Computed values

PBEsol run on C3N6Y2 (space group No. 12) finished: electron effective mass = 0.78 m_e
r²SCAN+rVV10 run on AgBr3CuTl (space group No. 11) finished: energy above hull (E_hull) = 29 meV atom⁻¹, cohesive energy of the solid = 2.91 eV atom⁻¹, ρ_calc = 6.34 g cm⁻³, E_form (SOC) = -0.528 eV atom⁻¹
r2SCAN run on As4Co4Hf3 (space group No. 6) finished: Fermi-level DOS including spin-orbit effects = 0.34 per eV per atom
r2SCAN run on Nb on H-terminated diamond(001) finished: areal energy density of the interface = 2.54 J/m^2